formula  symmetry  system  functional  effective volume of one added sulfur atom [Å3]  net cell magnetic moment change ΔM for one added S atom [μ_B]
Sc₅SiS₄  I4/m  S interstitial  r2SCAN  30.1  0.00